DFT results

According to HISS, Ti$_3$AsO$_2$ [P-3m1, no. 164] has a unit cell volume of 69.74 Å³ and a number of formula units Z of 1. At the r²SCAN+rVV10 level, InNb$_3$O$_9$ [P2$_1$, no. 4] shows a unit cell volume of 310.4 Å³ and a number of formula units Z of 2.